First-principles data

When Hg₃CdO₄ (Pm-3m, cubic) is calculated with HSE06 (remark: doubtful: the cell and its end members may not have kept one structure), the energy of mixing from CdO and HgO in the Fm-3m structure is 6.460 meV/atom.